Calculated properties

FeMn₇Ca₃Sr₅O₂₄ in Cm, monoclinic; HSE06 hybrid DFT; calculated single-spin-channel band gap: 2.06 eV
CoRuS4 in P21/c; HSE06 hybrid DFT; calculated single-spin-channel band gap: 2.31 eV
LiCmCu₂P₂ in P3̄m1, trigonal; HSE06 hybrid DFT; calculated single-spin-channel band gap: 0.41 eV
KCu6Cl12 in R-3; HSE06 hybrid DFT; calculated single-spin-channel band gap: 5.51 eV